Simulation summary

compound	symmetry	case	theory	remark	calculated bandgap energy [eV]	measured
cubic MgLa3N	Pm-3m	-	r²SCAN+rVV10	-	0.00	-
chalcopyrite CuInSe2	I-42d	-	mBJ	-	0.42	band gap 1.0 eV (chalcopyrite, direct)
orthorhombic C5H9FN2O3	P2_12_12_1	-	HSE	-	6.31	-
rhombohedral LiBrF6	R-3m	-	HSE	-	4.80	-
tetragonal Ni5Fe2Cr	I4/mmm	-	LDA (VWN)	doubtful	0.00	-
trigonal ScGe2SbTe5	P3m1	ε_biax = +2% in the (0001) plane, all other strains zero	GW (G0W0 from r²SCAN)	-	0.67	-
tetragonal Pt9Pd2Ti	P4/mmm	-	r²SCAN	-	0.00	-
rhombohedral NbLaBa2O6	R-3	-	HISS+SOC	-	5.42	-
monoclinic TiGa4O8	C2/m	shear strain of +1.5% between the [001] and [010] directions	GGA-PBEsol	-	2.50	-
monoclinic Co4Fe2MnTaAs4	Pm	-	PBEsol+SOC	-	0.00	-
UMo2O8	Pban	-	HSE	-	1.23	-
monoclinic Cu9Ca2Sr	C2/m	-	HISS	-	0.00	-